Simulation summary

At the r2SCAN+D3(BJ) level, TaScS4 [P2/m, No. 10] shows a volume of the unit cell (Z = 1) of 126.4 Å³. At the DFT-r2SCAN level, Cu2SrP2 [I4/mmm, No. 139] shows a volume of the unit cell (10 atoms) of 166.3 Å³ and a volume per atom of 16.63 Å³.